First-principles data

Compound & Space group & Theory & Volume of the unit cell [Å³] & Number of formula units Z \\
\hline
Bi1 Gd1 O8 P2 & I$\bar{4}$m2, No. 119 & r2SCAN meta-GGA & 306.0 & 2 \\